formula	space group	method	theoretical DD-RSH-CAM band gap [eV]
O6Se2Te	P2_1/c	DD-RSH-CAM	3.80
Li2O4Te	P4_122	DD-RSH-CAM	6.66